Simulation summary

compound, symmetry, functional, result
Ga2Ti2O7, No. 2, "r2SCAN, quasi-harmonic to first order, at constant pressure, with the electrons' part, if any", heat capacity at constant pressure at 300 K by r2SCAN 205 J/(mol K)
ScPd14In, No. 123, r²SCAN, energy above hull 19 meV/atom; cohesive energy 4.34 eV/atom; states at Fermi level 0.96 per eV per atom; unenhanced Sommerfeld coefficient 36.3 mJ/(mol K²); density 11.14 g/cm³